DFT results

manganese aluminium boride MAB phase (Mn2AlB2) (No. 65) | PBEsol+DMFT | electronic specific-heat coefficient γ 17.455 mJ/(mol K²)
calcium dioxide (CaO2) (No. 71) | r2SCAN | Cv(50 K) 6.3 J/(mol K) | Cv(100 K) 25.8 J/(mol K) | Cv(200 K) 50.4 J/(mol K) | Cv(298 K) 60.0 J/(mol K) | Cv(600 K) 69.9 J/(mol K) | Cv(1000 K) 72.9 J/(mol K)
Sc3AgO (I4/mcm) | r2SCAN | ΔE_hull 0.0 meV atom⁻¹ | atomisation energy per atom 5.03 eV atom⁻¹ | DOS at the Fermi level 0.27 per eV per atom | band-structure Sommerfeld coefficient γ_band 3.20 mJ/(mol K²) | D_calc 5.09 g/cm3
Hf₂SnGeO₈ (No. 65) | r2SCAN | lowest zone-center optical phonon frequency (negative if imaginary) 87.62 cm-1 | mean linear expansion coefficient α at room temperature 3.459 ppm/°C | Grüneisen γ(300 K) 0.884 | Cp(300 K) 223.2 J/(mol K) | S at 298.15 K 210.5 J/(mol K)
ScNbSi (P4/nmm) | r2SCAN+DMFT at 600 K with a fixed double counting | share of the density of states projected onto magnetic ions at the poorer gap edge in dynamical mean-field theory (0 if there is no gap or a wide band sets it) 0.00 % | electronic heat capacity coefficient by DMFT 8.55 mJ/(mol K²)
Y₂Ni₁₆Al (No. 160) | r2SCAN | ΔE_hull 31 meV atom⁻¹ | atomisation energy per atom 4.78 eV atom⁻¹ | DOS at the Fermi level 1.00 per eV per atom | band-structure Sommerfeld coefficient γ_band 44.6 mJ/(mol K²) | D_calc 8.10 g/cm3
Heusler ZrPd₂Al | PBEsol+DMFT | electronic specific-heat coefficient γ 6.240 mJ/(mol K²)
kullerudite (nickel diselenide) (NiSe2), (100) surface, 9.7 Å thick film | PBEsol+DMFT | electronic specific-heat coefficient γ 10.587 mJ/(mol K²)
Mg₄Pd₂Au₃ (No. 12) | r2SCAN | ΔE_hull 26 meV atom⁻¹ | atomisation energy per atom 3.42 eV atom⁻¹ | DOS at the Fermi level 0.25 per eV per atom | band-structure Sommerfeld coefficient γ_band 5.31 mJ/(mol K²) | D_calc 9.99 g/cm3 | SOC-corrected formation energy -0.614 eV atom⁻¹
Mg₂AgBi (No. 123) | r2SCAN | ΔE_hull 150 meV atom⁻¹ | atomisation energy per atom 2.25 eV atom⁻¹ | DOS at the Fermi level 0.27 per eV per atom | band-structure Sommerfeld coefficient γ_band 2.52 mJ/(mol K²) | D_calc 6.87 g/cm3 | SOC-corrected formation energy -0.090 eV atom⁻¹
titanium digermanide (TiGe2), thin film exposing the (0001) face, thickness: approx. 11 Å | PBEsol+DMFT | electronic specific-heat coefficient γ 4.728 mJ/(mol K²)
ordered Ta₀.₂₅Nb₀.₇₅C (No. 221) | PBEsol+DMFT | electronic specific-heat coefficient γ 1.734 mJ/(mol K²)